Formula, Space group, System, Functional, Remark, Result
Pd1 S2 Se4 Ta2, C2/m, -, r2SCAN+rVV10, -, nearest neighbours (Pd–S) 2.33 Å; nearest neighbours (Pd–Se) 2.46 Å; nearest neighbours (Ta–S) 2.47 Å; nearest neighbours (Ta–Se) 2.61 Å
Ge1 Pb1 Si3, Imm2, -, vdW-DF2, doubtful: the gap is so narrow that the bands may be crossed or inverted, calculated smallest direct gap 0.120 eV
TeOF2, P21, electrons, r2SCAN with spin–orbit coupling, -, Seebeck coefficient at 600 K (doping 1e+18 per cm³) -681 μV/K; Seebeck coefficient at 600 K (doping 1e+19 per cm³) -483 μV/K; Seebeck coefficient at 600 K (doping 1e+20 per cm³) -287 μV/K; Seebeck coefficient at 600 K (doping 1e+21 per cm³) -116 μV/K
Mg23AuZn4Ga4, P1, -, DFT (LDA), -, density of states within about 0.4 eV of the Fermi level 0.384 states/eV per atom
Ca2 Cd1 Ir1 N1, P4/mmm, -, DFT (r2SCAN), -, width of hyperbolic range 0.00 eV; mean interband ε2 from 800 to 2500 nm 32
Ni3 Sb2 Se2, C2/m, -, DFT (r2SCAN), "metallic, and in good metals electrons carry most of the heat", bulk over shear modulus 2.16; longitudinal sound speed 4.44 km/s; transverse sound speed 2.38 km/s; mean sound speed 2.66 km/s; Debye temperature 302 K; minimum lattice thermal conductivity 0.75 W/(m K)
rhodonite (manganese(II) metasilicate), P-1, -, r2SCAN+U, -, percent change of axes for 1 percent of volume (a) 0.36; percent change of axes for 1 percent of volume (b) 0.31; percent change of axes for 1 percent of volume (c) 0.39
VNi7Sb2As2, I4/mmm, -, DFT (r2SCAN), -, states at the Fermi level per eV per atom of its element (V 3d) 1.10; states at the Fermi level per eV per atom of its element (Ni 3d) 0.48; states at the Fermi level per eV per atom of its element (Sb 5s) 0.080; states at the Fermi level per eV per atom of its element (Sb 5p) 0.34; states at the Fermi level per eV per atom of its element (As 4s) 0.021; states at the Fermi level per eV per atom of its element (As 4p) 0.51